DFT results

compound, space group, method, result
orthorhombic C₁₅H₁₅ClCuN₃, "Cmc2₁, No. 36", r2SCAN+rVV10, volume of the unit cell (140 atoms) 1547 Å³
GaSn3I5BrCl3, P-3, HSE06+D3, volume of the unit cell 945.6 Å³; number of formula units Z 2
tetragonal Ge₃S₂Te, "I4/mmm, No. 139", r2SCAN+rVV10, volume of the unit cell 263.1 Å³; number of atoms in the cell 12; volume per atom 21.93 Å³
Cd2ZnS3, Pmn21, Stillinger-Weber (force field), volume of the unit cell 276.9 Å³; number of formula units Z 2; volume per atom 23.08 Å³
tetragonal Al₆Ga₄TaZr, "I4̄2m, No. 121", optB88-vdW, volume of the unit cell 432.1 Å³; number of atoms in the cell 24; volume per atom 18.00 Å³
Fr2NaAu2, C2/c, r2SCAN, volume of the unit cell 790.6 Å³; number of formula units Z 4
tetragonal ordered Mo₀.₅W₀.₅Ir₂Cd, "P4/mmm, No. 123", PET-OMat-S (machine-learned potential), volume of the unit cell 128.7 Å³; number of atoms in the cell 8; volume per atom 16.09 Å³
hexagonal Bi₂RuSc₆, "P6̄2m, No. 189", r2SCAN+rVV10, volume of the unit cell 206.3 Å³; number of formula units Z 1; volume per atom 22.92 Å³
orthorhombic Mn₃Ni₅, "Cmmm, No. 65", r2SCAN, volume of the unit cell (Z = 2) 183.8 Å³; volume per atom 11.49 Å³
rhombohedral Ag₈BiSe₆, "R3̄, No. 148", r2SCAN, "volume of the unit cell (hexagonal axes, 45 atoms) 1048 Å³"
orthorhombic BaEr₂NiO₅, "Immm, No. 71", rigid-ion Morse (force field), volume of the unit cell 247.0 Å³; number of atoms in the cell 18
orthorhombic MgO₄SiV, "Imma, No. 74", r2SCAN+U, volume of the unit cell (28 atoms) 271.6 Å³; volume per atom 9.700 Å³
tetragonal cadmium sulfide, "P4₂/mnm, No. 136", r2SCAN, volume of the unit cell (Z = 4) 213.3 Å³
rhombohedral Ag₃CuZn₄, "R3̄m, No. 166", optPBE-vdW, "volume of the unit cell (hexagonal axes, 24 atoms) 381.5 Å³"
trigonal S₃SnTeW, "P3m1, No. 156", r2SCAN+D3(BJ), volume of the unit cell (6 atoms) 133.2 Å³
rhombohedral GaRh₃Y₂, "R3̄m, No. 166", r2SCAN, volume of the unit cell (hexagonal axes) 319.1 Å³; number of formula units Z 3